Calculations on ordered Ba0.75Ca0.25TaIr (I4mm, No. 107) with PET-MAD-S 1.6 (machine-learned potential) yield a V/N of 27 A^3/atom.

Calculations on RbAgNpCl6 (P-31c, No. 163) with r2SCAN+U yield a valence band edge splitting ΔEv between spin channels of 0.11 eV and an absolute difference between majority- and minority-spin CBM energies of 0.68 eV.

With r2SCAN+rVV10, we obtain for K5GdO4 (Pmmn) (remark: the magnetic order is undecided) a maximum local magnetic moment of 6.80 μB, a saturation magnetization of 0.37 T and an energetic preference for ferromagnetism over the lowest-lying alternative ordering of 0.0 meV per magnetic atom.

Calculations on F-43m InAs(110) on P63/mmc MoTe2(0001) with r2SCAN+rVV10 yield a work of separation of 0.27 J m⁻², a shortest film–substrate distance of 3.51 Å and an interface dipole of 0.13 eV.

Calculations on TiNiIrPt (Pmmm, No. 47) with r²SCAN yield a magnitude of ms(Ni) with SOC of 0.57 μB, a magnitude of ms(Ir) with SOC of 0.20 μB and a net spin magnetic moment including spin–orbit interaction of 0.69 μB per formula unit.

With r2SCAN with HSE06 band edges, we obtain for In incorporated on the Cd sublattice in Cu2CdGeSeS3 (Cm, No. 8) (in the growth limit that most favours this defect) a defect formation energy with EF halfway between the VBM and CBM of 0.38 eV.

Calculations on Ba2Cu2O5 (Pna21, No. 33) with r²SCAN yield a computed volume deformation potential of the minimum direct band gap of -1.30 eV and a K of 37.4 GPa.

With HSE06, we obtain for Pb3V4O3F19 (Cc, No. 9) a computed minimum direct band gap of 3.38 eV and a computed band gap with SOC of 3.37 eV.

Calculations on n-type conduction in ordered Mg0.5Cd0.5Te (Pmn21, No. 31) with r2SCAN + spin-orbit coupling yield a peak relaxation-time-normalized power factor at room temperature of 1.6 ×10¹⁰ W/(m K² s), a peak relaxation-time-normalized power factor at 600 K of 7.1 ×10¹⁰ W/(m K² s) and a peak relaxation-time-normalized power factor at 900 K of 20 ×10¹⁰ W/(m K² s).

Calculations on PbSb2Te4 (R-3m) with r2SCAN+rVV10 yield a Pb 6s orbital occupancy per atom of 1.9, a Pb 6s-band center vs. VBM (occupied states) of -8.02 eV, a Pb 6p orbital occupancy per atom of 1.9, a Sb 5s orbital occupancy per atom of 1.9, a Sb 5s-band center vs. VBM (occupied states) of -9.06 eV and a Sb 5p orbital occupancy per atom of 2.7.

Calculations on Te vacancy in GaTeCl (Pnnm) with r2SCAN+rVV10 with HSE06 band edges (remark: further charges may be stable) yield a ZPL (e⁻ capture at q = +2) of 1.97 eV, a reorganization energy for electron capture by the q = +2 defect of 0.93 eV, a mean phonon energy Eph for capture of an electron by the +2 charge state of 12 meV, a lower limit of the Huang-Rhys parameter for electron capture at q = +2 of 80.9, a classical NMP barrier (e⁻ capture, initial charge state +2) of 0.29 eV and a photoluminescence peak energy for radiative recombination of a conduction-band electron with the defect in charge state +2 of 1.04 eV.

Calculations on RbLaCo2Cl8 (R-3, No. 148) with r2SCAN+U+rVV10 yield a separation of the two highest valence bands in the VBM spin channel of 0.08 eV.

With r²SCAN, we obtain for BaZnGa3 (I4mm, No. 107) a resistivity–mean free path product along the worst axis of 22.3 ×10⁻¹⁶ Ω m².

Calculations on rutile CrO2 with r2SCAN+U yield a harmonic volumetric heat capacity at 298 K (r2SCAN+U) of 3.10 MJ/(m³·K).

With HSE03, we obtain for MnAg3Se4 (I-42m, No. 121) a maximum spin magnetic moment on a single atom of 3.842 μB.

With HSE06, we obtain for Zr incorporated on the Ga sublattice in GaN (1 of 18 replaced) a computed widest DOS gap near the Fermi level EF of 3.014 eV and a computed HOMO-LUMO gap of 0.000 eV. In experiments on undoped GaN (wurtzite, P63mc), the band gap is 3.44 eV (300 K).

With BEEF-vdW, we obtain for Pt incorporated on the Ni sublattice in Ti5Ni4P4 (P-1, No. 2) (1 of 8 replaced) a DOS near EF (about ±0.4 eV) of 0.690 states/eV per atom.

Calculations on InGe2 (I4/mmm, No. 139) with HSE06 (remark: doubtful: it relaxed to a cell whose proportions differ from the given one's by over 8%) yield a computed VBM–CBM gap of 0.0 eV.

Calculations on MnZn2Ga (P4/mmm, No. 123) with r²SCAN yield an electric field gradient (EFG) Vzz at manganese nuclei of -0.13 ×10²¹ V/m², a manganese electric field gradient (EFG) asymmetry parameter of 0.00, an absolute value of eQV_zz/h at the manganese nucleus of 1.05 MHz, a highest zero-field quadrupole resonance frequency of the Mn nuclei of 0.315 MHz, an electric field gradient (EFG) Vzz at zinc nuclei of 2.62 ×10²¹ V/m² and a zinc electric field gradient (EFG) asymmetry parameter of 0.29.

Calculations on Co5Se8 (F-43m, No. 216) with r²SCAN yield a net magnetic moment μ of 0.1 Bohr magnetons per atom.

With PBEsol+DMFT at 600 K with a fixed double counting, paramagnetic, we obtain for ThMnSiH (P4/nmm, No. 129) (double counting: fixed, bands: pbesol, kelvin: 600) a paramagnetic DMFT band gap of 0.0 eV, a maximum single-axis long-lived local moment of the paramagnetic phase from DMFT of 2.40 μB and a largest equal-time local moment along one axis in DMFT of 2.88 μB.

Calculations on Co2CrAl (P4/mmm, No. 123) with r²SCAN yield an average on-site plus induced spin moment μs per Co of 0.85 μB and an average on-site plus induced spin moment μs per Cr of 1.45 μB.

With LDA, we obtain for ordered Cd0.8Zn0.2Te (I-4m2, No. 119) a formation energy from the elements of -0.4 eV per atom.

Calculations on ordered KSbTe0.5Se1.5 (P1, No. 1) (with the lattice vectors of Rb2Sb2TeSe3) with PBEsol yield a computed VBM–CBM gap of 1.2 eV.